DFT results

At the r2SCAN meta-GGA level, orthorhombic SrCaZr2O6 [Cmmm] shows a shear modulus of 96.9 GPa, an elastic modulus of 242 GPa, a Poisson's ratio of 0.25, a mass density of 4.96 g cm⁻³, a bulk modulus −V(∂P/∂V) of 156 GPa and a universal anisotropy index A^U of 0.22.